First-principles data

When SmLa₂O₄Br in P4/mmm is calculated with MACE-MPA-0 (machine-learned potential), the cell volume is 157.0 Å³ and the number of formula units Z is 1.